Simulation summary

compound; space group; case; method; remark; result
Zn3Mg2SeS4; I-4m2; electrons in the conduction band; HSE06 + SOC; -; "Seebeck coefficient S at T = 900 K and doping concentration 1e+18 cm⁻³ -443 uV/K; Seebeck coefficient S at T = 900 K and doping concentration 1e+19 cm⁻³ -250 uV/K; Seebeck coefficient S at T = 900 K and doping concentration 1e+20 cm⁻³ -93 uV/K"
Nb2Mo5W5 intermetallic; P2/c; +1% (001) biaxial strain; HSE; -; calculated E_gap 0.00 eV
C2H10Cr2N2O7; C2/c; -; r²SCAN+U+rVV10 shifted to the HSE06 gap; -; "direct absorption onset at α = 1 μm⁻¹ 4.29 eV; calculated absorption onset relative to the band gap 0.05 eV; direct absorption onset at α = 10 μm⁻¹ 4.36 eV; α at 589 nm (direct transitions only) 0.00 per μm; photovoltaic efficiency limit of a 0.5 μm film from direct optical transitions 0.0 %"
Ca2RuNbO6; P21/m; -; HSE; -; calculated E_gap 1.44 eV
cesium rubidium gallium hydride CsRbGa2H8; R-3m; -; r²SCAN; -; "energy above hull (E_hull) 10 meV per atom; crystal binding energy relative to isolated atoms 2.41 eV/atom; calculated density 2.69 g cm⁻³"
YMg4Cu; Cmmm; (230) surface; r²SCAN; -; specific surface energy 1.01 J m⁻²
defect chalcopyrite In2HgTe4; I-4; -; r²SCAN0; -; formation enthalpy -0.51 eV/atom
magnesium beryllium sulfide MgBeS2; I-42d; p-type carriers; HSE06 + SOC; -; "Seebeck coefficient S at T = 600 K and doping concentration 1e+18 cm⁻³ 715 uV/K; Seebeck coefficient S at T = 600 K and doping concentration 1e+19 cm⁻³ 517 uV/K; Seebeck coefficient S at T = 600 K and doping concentration 1e+20 cm⁻³ 324 uV/K; Seebeck coefficient S at T = 600 K and doping concentration 1e+21 cm⁻³ 153 uV/K"
GdCsSiS4; P212121; -; r²SCAN+rVV10 and HSE06; -; "maximum e33 over all directions 0.01 C m⁻²; highest longitudinal piezoelectric charge constant d 0.1 pC/N; largest shear piezoelectric modulus d 2.6 pC/N; absolute value of the hydrostatic piezoelectric modulus dh 0.0 pC/N; largest longitudinal open-circuit electric field per unit uniaxial stress 0.8 mV m/N; largest squared electromechanical coupling coefficient for thickness vibration 0.0 %"
L21 InCu2Sc; -; (100)-oriented surface, terminated by a half layer of Cu over ScIn; r²SCAN; -; specific surface energy 1.62 J m⁻²
La2Au2Sn intermetallic; P4/mbm; -; r²SCAN; -; "shear modulus μ 25.1 GPa; Young's modulus E 67.7 GPa; transverse contraction ratio 0.35; calculated density 9.83 g cm⁻³; bulk modulus 74.1 GPa; elastic anisotropy (universal index) 0.24"
CdS; P63mc; Dy on Cd's site, site 2b at 1/3 2/3 0.17, in the growth that favours it most; r²SCAN+rVV10 with HSE06 band edges; -; defect formation energy at mid-gap 0.30 eV
1L WSe2 with an amorphous La2Si2O7 overlayer; -; -; r²SCAN with hybrid band edges; "a learned potential made the glass; this method failed its lab check"; "conduction band offset (insulator relative to the semiconductor) 2.345 eV; valence band offset (barrier for holes) 2.643 eV"
La3Mg2 intermetallic; I4/mmm; -; r²SCAN; -; density of states at the Fermi level 0.93 per eV per atom
PrMg2Cu9 intermetallic; P63/mmc; -; r²SCAN; -; EFG Vzz (Mg) -0.03 ×10²¹ V/m²
NdCuSi; P63/mmc; -; r²SCAN; -; "shortest Cu–Si distance 2.40 angstrom; shortest Nd–Cu distance 3.15 angstrom"